{"formula": "CsLiYCl5", "sg": "No. 15", "xc": "r2SCAN+rVV10", "volume per atom [A^3/atom]": 30.8}